First-principles data

Formula  Space group  Case  Theory  Remark  Result
Mo2TcGe3Si3  Pnma  interstitial H  r2SCAN  -  binding energy of one added H atom -1.30 eV; volume that one added H atom takes up 3.5 Å³; change of the cell's net moment with one H atom added 0.00 μB
Ti2Os3Si  P-3m1  interstitial H  r2SCAN  may include the filling of a band  binding energy of one added H atom -1.15 eV